triclinic ZnBaSi3O8 (space group P-1), temperature: 300 K / DFT (r2SCAN) / lattice thermal conductivity within one 100 nm grain (a): 1.2 W/(m K) / lattice thermal conductivity within one 100 nm grain (b): 1.9 W/(m K) / lattice thermal conductivity within one 100 nm grain (c): 1.2 W/(m K)